First-principles data

According to HSE, K4Zn2Sn12Ge9 (P42/mmc) has a calculated bandgap of 0.6 eV.